Simulation summary

compound; symmetry; case; theory; remark; result
TiP2S6; R3; -; r2SCAN and r2SCAN+rVV10; -; static ε_r 12
PdZr6Cl15; Im-3m; -; r2SCAN+rVV10; -; "plasma frequency 1.20 eV; v_F,rms 1.68 ×10⁵ m/s; ρλ 59.8 ×10⁻¹⁶ Ω m²"
tetragonal zirconia(100)/sodium tetrafluoroaluminate (010) heterojunction; -; -; r2SCAN+rVV10 with HSE06 band edges; -; "valence band offset of ZrO2 with respect to NaAlF4 3.15 eV; conduction band offset of ZrO2 with respect to NaAlF4 -0.45 eV"
Ca3YZn4; P4/mmm; -; r2SCAN meta-GGA; -; "volume-normalized absorption cross section of a small nanosphere in water (400–700 nm) 26 μm²/μm³; volume-normalized absorption cross section of a small nanosphere in water (700–1350 nm) 7.9 μm²/μm³"
Cu2ZnSnTe2Se2; C2; -; r2SCAN + spin-orbit coupling; The undoped crystal's own electrons and holes change the coefficient by 10 μV/K or more up to 10¹⁹ per cm³ at 300 K, up to 10²⁰ at 600 K and up to 10²⁰ at 900 K, and the second set's often at heavier doping and lower temperature too. Those values, of which some even have their sign reversed, hang on the gap, and on giving electrons and holes the same relaxation time. r2SCAN usually makes a gap too narrow. HSE06 gives these bands a gap of 0.50 eV; "undoped electrical conductivity over relaxation time along the best-conducting direction at 300 K 0.74 ×10¹⁸ per Ω m s; undoped electrical conductivity over relaxation time along the best-conducting direction at 600 K 3.0 ×10¹⁸ per Ω m s; undoped electrical conductivity over relaxation time along the best-conducting direction at 900 K 6.4 ×10¹⁸ per Ω m s; second-largest principal value of intrinsic σ/τ at 300 K 0.65 ×10¹⁸ per Ω m s; second-largest principal value of intrinsic σ/τ at 600 K 2.8 ×10¹⁸ per Ω m s; second-largest principal value of intrinsic σ/τ at 900 K 6.1 ×10¹⁸ per Ω m s"
niobium oxytrifluoride (NbOF3); P212121; -; r2SCAN meta-GGA; -; lattice thermal conductivity along the most conductive direction at 300 K (BTE, r2SCAN) 2.75 W/(m K)
Hf3Cu2Al3; Cmcm; -; r2SCAN meta-GGA; -; "principal EFG component V_zz at the Cu site 2.80 ×10²¹ V/m²; copper electric field gradient (EFG) asymmetry parameter 0.01; modulus of the copper nuclear quadrupole coupling e²Qq/h 14.9 MHz; Cu NQR frequency ν_NQR (highest line) 7.45 MHz"
Ag2CdSnSe4; I-42m; +3% biaxial strain in the (110) plane; GGA-PBEsol; without LO-TO splitting; maximum zone-center phonon frequency (no LO-TO splitting) 215 cm-1